MoWS$_{4}$ in No. 38
functional: r2SCAN+rVV10
conventional cell volume: 220.6 Å³
number of formula units Z: 2
volume per atom: 18.38 Å³

Li$_{4}$HF$_{3}$ in No. 221
functional: PET-MAD-S 1.6+D3(BJ) (machine-learned potential)
unit cell volume (8 atoms): 62.14 Å³

AlGa$_{3}$As$_{3}$N in No. 6
functional: PBEsol
volume of the unit cell: 154.9 Å³
number of atoms in the cell: 8

Ga$_{4}$NP$_{2}$As in No. 25
functional: GFN1-xTB (tight binding)
unit cell volume: 161.5 Å³
number of formula units Z: 1
volume per atom: 20.18 Å³

AgMnP$_{2}$O$_{8}$ in No. 12
functional: r2SCAN+U
volume of the conventional unit cell (Z = 2): 277.0 Å³

RbPbF3 in I4/mcm
functional: HSEsol
volume of the conventional unit cell: 411.2 Å³
number of formula units Z: 4

Hf$_{3}$Si$_{4}$N$_{7}$ in No. 71
functional: PET-MAD-S 1.6 (machine-learned potential)
unit cell volume (Z = 2): 274.8 Å³

Bi2SSe2 in Cm
functional: r2SCAN+D3(BJ)
volume of the conventional unit cell (10 atoms): 280.3 Å³